formula  symmetry  theory  cell volume V (Z = 3) [Å³]
HfO  P-62m  DFT-PBEsol  73.49